| formula | symmetry | method | heat of formation [eV per atom] |
|---|---|---|---|
| Er2Co(SO4)2(TeO3)2 | No. 2 | r2SCAN+U | -2.15 |